Calculated properties

When N$_{S}$ in Sr$_{3}$Te$_{2}$S (I4/mmm) is calculated with DFT-HSE06, the transition level above valence band (+3/+2) is 0.06 eV, the transition level below conduction band (+3/+2) is 2.44 eV, the transition level above valence band (0/-1) is 1.11 eV and the transition level below conduction band (0/-1) is 1.40 eV.
When As$_{Se}$ in CsGaSe$_{3}$ (P2$_{1}$/c) (on the 4e position, fractional coordinates 0.05, 0.68, 0.86) is calculated with DFT-HSE06, the transition level above valence band (+1/0) is 0.89 eV, the transition level below conduction band (+1/0) is 1.84 eV, the transition level above valence band (0/-1) is 0.95 eV and the transition level below conduction band (0/-1) is 1.78 eV.
When N$_{Se}$ in Cu$_{2}$MgSiTeSe$_{3}$ (Cm) (Wyckoff site 2a, x = 0.89, y = 0, z = 0.74) is calculated with r2SCAN with HSE06 band edges (remark: further charges may be stable), the transition level above valence band (0/-1) is 0.51 eV and the transition level below conduction band (0/-1) is 1.26 eV.
When F$_{Se}$ in YMgAlSe$_{4}$ (Imma) (Wyckoff site 8h, x = 0, y = 0.01, z = 0.75) is calculated with r2SCAN+rVV10 with HSE06 band edges, the transition level above valence band (+1/0) is 1.37 eV and the transition level below conduction band (+1/0) is 0.02 eV.
When W$_{i}$ in B-tantala (C2/c) is calculated with DFT-HSE06 (remark: further charges may be stable), the transition level above valence band (+6/+5) is 2.40 eV, the transition level below conduction band (+6/+5) is 2.30 eV, the transition level above valence band (+5/+4) is 2.84 eV, the transition level below conduction band (+5/+4) is 1.86 eV, the transition level above valence band (+4/+2) is 3.12 eV and the transition level below conduction band (+4/+2) is 1.58 eV.
When the Ti$_{Zr}$–La$_{Zr}$ center in m-zirconium dioxide is calculated with PBE0, the transition level above valence band (0/-1) is 1.37 eV and the transition level above valence band (-1/-2) is 4.47 eV.
When Al$_{Sn}$ in SrSnSi$_{3}$O$_{9}$ (P$\bar{6}$c2) is calculated with DFT-HSE06 (remark: further charges may be stable), the transition level above valence band (0/-1) is 0.93 eV and the transition level below conduction band (0/-1) is 4.79 eV.
We ran DD-RSH-CAM on Mg on Sc's site in B-type Sc2O3 (C2/m) (site 4i at 0.47 0 0.18) (remark: further charges may be stable) and found that its transition level above valence band (+1/-1) is 1.51 eV and its transition level below conduction band (+1/-1) is 4.91 eV.
When Tm$_{i}$ in Tm$_{6}$UO$_{12}$ (R$\bar{3}$) is calculated with r2SCAN with HSE06 band edges (remark: further charges may be stable; 4f levels left out), the transition level above valence band (+3/+2) is 2.10 eV and the transition level below conduction band (+3/+2) is 1.62 eV.
When N$_{Al}$ in Ca$_{3}$AlN$_{3}$ (P2$_{1}$/c) is calculated with DFT-HSE06, the transition level above valence band (-2/-3) is 2.57 eV, the transition level below conduction band (-2/-3) is 1.08 eV, the transition level above valence band (-3/-4) is 2.85 eV and the transition level below conduction band (-3/-4) is 0.79 eV.
We ran DD-RSH-CAM on S on Zn's site in CdZnS2 (P-4m2) and found that its transition level above valence band (+3/+2) is 0.11 eV, its transition level below conduction band (+3/+2) is 3.05 eV, its transition level above valence band (+2/+1) is 0.46 eV, its transition level below conduction band (+2/+1) is 2.69 eV, its transition level above valence band (+1/0) is 1.12 eV and its transition level below conduction band (+1/0) is 2.04 eV.
We ran DFT-HSE06 on Fe$_{Ga}$ in AuGaS$_{2}$ (Cc) and found that its transition level above valence band (0/-1) is 0.43 eV and its transition level below conduction band (0/-1) is 1.71 eV.
When H$_{i}$ in CsPbAsO$_{4}$ (P2$_{1}$/m) is calculated with DFT-HSE06 (remark: further charges may be stable), the transition level above valence band (+1/-1) is 3.32 eV and the transition level below conduction band (+1/-1) is 1.41 eV.
We ran DFT-HSE06 on Cl on O's site in ZnGa2O4 (Imma) (site 8i at 0.24 0.25 1.0) and found that its transition level above valence band (+1/0) is 3.34 eV and its transition level below conduction band (+1/0) is 0.03 eV.
When O$_{P}$ in cadmium diphosphide (CdP$_{2}$) (I4$_{1}$22) is calculated with DFT-HSE06 (remark: further charges may be stable), the transition level above valence band (+1/-1) is 1.33 eV and the transition level below conduction band (+1/-1) is 0.04 eV.
When interstitial H in TaON (C2/m) is calculated with DD-RSH-CAM, the transition level above valence band (+1/-1) is 3.55 eV and the transition level below conduction band (+1/-1) is 0.32 eV.
When B on Mg's site next to Ga on Mg's site in MgO (Fm-3m) is calculated with DFT-HSE06 (remark: B_Mg–Ga_Mg(-2) has rearranged away from the named sites; B_Mg–Ga_Mg(-3) has rearranged away from the named sites; the host may rearrange around B_Mg–Ga_Mg(-3); some electrons of B_Mg–Ga_Mg(-3) may be the host's own), the transition level above valence band (-2/-3) is 6.41 eV and the transition level below conduction band (-2/-3) is 0.13 eV.
We ran DFT-HSE06 on Tl on Pb's site in PbTiO3 (C2/c) and found that its transition level above valence band (+1/-1) is 1.00 eV and its transition level below conduction band (+1/-1) is 2.86 eV.
When Li$_{Sr}$ in Sr$_{6}$TiO$_{8}$ (Fm$\bar{3}$m) is calculated with DD-RSH-CAM (remark: further charges may be stable), the transition level above valence band (+1/-1) is 2.25 eV and the transition level below conduction band (+1/-1) is 3.99 eV.
When interstitial Te in Li8N2Te (I41md) is calculated with r2SCAN with HSE06 band edges (remark: further charges may be stable), the transition level above valence band (-1/-2) is 2.35 eV and the transition level below conduction band (-1/-2) is 1.04 eV.
We ran r2SCAN with HSE06 band edges on interstitial Ca in titanite-type CaGe2O5 (C2/c) (remark: further charges may be stable) and found that its transition level above valence band (+2/0) is 3.81 eV and its transition level below conduction band (+2/0) is 0.81 eV.
When Zr$_{Te}$ in tellurium-oxygen glass (33.3 at.% Te and 66.7 at.% O) (mean across sites) is calculated with DFT-r2SCAN (remark: the same calculation in HSE06 failed its lab check; a learned potential made the glass), the transition level above valence band (+1/0) is 0.28 eV and the transition level above valence band (0/-1) is 2.32 eV.
We ran DFT-HSE06 on the N$_{i}$–B$_{Al}$ center in aluminum nitride (AlN) and found that its transition level above valence band (0/-1) is 2.75 eV and its transition level below conduction band (0/-1) is 2.85 eV.
We ran DFT-HSE06 on W on Ga's site in amorphous InGaZnO4 (mean over sites) (remark: this method failed its lab check; a learned potential made the glass; only 1 of 6 sites gave a value) and found that its transition level above valence band (+1/0) is 3.28 eV, its transition level below conduction band (+1/0) is -0.50 eV, its transition level above valence band (0/-1) is 3.91 eV and its transition level below conduction band (0/-1) is -1.13 eV.